compound & symmetry & system & functional & remark & result \\
\hline
BeCd2ZnTe4 & R3m & +3% biaxial strain in the (0001) plane, other dimensions held & r2SCAN & - & lowest zone-center optical phonon frequency (negative if imaginary) 28.36 cm⁻¹ \\
La$_3$Ir$_2$Si$_3$ & #63 & - & r2SCAN & - & Fermi-level DOS including spin-orbit effects 0.65 per eV per atom; atomisation energy per atom including spin-orbit effects 5.72 eV atom⁻¹ \\
SrSnS$_3$ & #62 & Mn at the Sn position & r2SCAN with HSE06 band edges & further charges may be stable & (0/-) thermodynamic transition level above the valence band edge 1.04 eV; (0/-) thermodynamic transition level below the conduction band edge 0.57 eV \\
Ce2Ir3Ge5 & Ibam & - & r2SCAN & - & mean net atomic charge of Ce from Bader analysis 1.58 e; mean net atomic charge of Ir from Bader analysis -1.14 e; mean net atomic charge of Ge from Bader analysis 0.05 e \\
Sn$_2$SiGe$_3$Se$_{12}$ & #1 & - & PBEsol & - & volume per atom 27.3 Å^3/atom \\
Sc2IrAgC & P4/mmm & - & r2SCAN & - & DOS(E$_F$) 0.20 per eV per atom \\
beta-silver metavanadate & #8 & C at the O position, site 2a at 0.43 0 0.85 & r2SCAN with HSE06 band edges & - & zero-phonon transition energy for electron capture by the q = +2 defect 1.46 eV; d$_{FC}$ (electron capture, initial charge state +2) 0.43 eV; average phonon energy for electron capture in charge state +2 61 meV; lower-bound estimate of the Huang–Rhys parameter S for electron trapping in charge state +2 7.1; classical barrier for electron capture by multiphonon emission at a center of charge +2 0.60 eV; luminescence band maximum for radiative capture of an electron by the defect with charge +2 1.02 eV \\
In2GaPAs2 & Imm2 & - & PBEsol & - & lowest zone-center optical phonon frequency (negative if imaginary) 51.48 cm⁻¹; lattice thermal conductivity (κ$_{xx}$ + κ$_{yy}$ + κ$_{zz}$)/3 at 300 K 18.10 W/mK; orientation-averaged phonon thermal conductivity at 300 K for isotopically pure material 18.17 W/mK \\